r²SCAN gives Sc5Sn2Bi2 (Cmce) a DOS(EF) of 0.61 per eV per atom.

r²SCAN gives LiAl3B8 (P6/mmm) a B0 of 161 GPa.

QSGW with the vertex gives Li4Mg2SiTe2 (P-3m1) an Eg (QSGW with vertex corrections) of 1.66 eV and a minimum direct band gap from QSGW with vertex corrections of 2.55 eV.

r²SCAN predicts that ZnCoON (P4/nmm) has an average cobalt spin moment with its induced spin polarisation included of 4 Bohr magnetons.

r²SCAN gives interstitial N in La2Zn6Si3 (P-62m) a binding energy for single-N insertion of 0.08 eV, a V(host + one N atom) − V(host) of 9.3 Å3 and a change in total cell magnetisation on addition of one nitrogen atom of 0.00 Bohr magnetons.

r²SCAN gives the (101) facet of CuBeGaSe3 (Cc) a surface energy σ of 0.43 J/m2.

r²SCAN gives W3MoSi2 (Fmm2) (-1% uniaxial strain along [100]) a density of electronic states g(E) within roughly 0.2 eV on either side of the Fermi level of 0.584 states/eV per atom, a strain energy of 1.608 meV atom⁻¹ and a uniaxial stress (tension positive) of -3.537 GPa.

r2SCAN+U shifted to the HSE06 gap gives Mg2Co3O8 (P-1) a n at 589 nm along the indicatrix axis 28° from the crystallographic c axis of 2.62, a real part of the refractive index at 589 nm with the electric field 21° off the a axis of 2.84 and a principal refractive index at 589 nm (32° from b) of 3.18.

r²SCAN gives CaPtZn2Ga (Imm2) a B0 of 81 GPa.

r²SCAN gives YAg3Se3 (P-31m) an EFG tensor eigenvalue Vzz for Ag of -2.32 ×10²¹ V/m², an Ag quadrupolar asymmetry parameter ηQ of 0.98, an EFG tensor eigenvalue Vzz for Y of 2.32 ×10²¹ V/m², an Y quadrupolar asymmetry parameter ηQ of 0.00, an EFG tensor eigenvalue Vzz for Se of 5.49 ×10²¹ V/m² and a Se quadrupolar asymmetry parameter ηQ of 0.07.

r2SCAN+rVV10 shifted to the HSE06 gap gives HS2IO8 (P21/c) a RI (λ = 589 nm, ⊥ ab plane) of 1.63, a RI at 589 nm (along b) of 1.91 and a refractive index n along [100] at λ = 589 nm of 1.94.

r2SCAN+rVV10 predicts that Ni3TeSe (R3) has a volumetric mass density of 7.99 g/cm3, an E_hull (compound itself excluded from the hull) of 3 meV atom⁻¹, a crystal binding energy relative to isolated atoms of 4.22 eV atom⁻¹ and a DOS(EF) of 0.40 per eV per atom.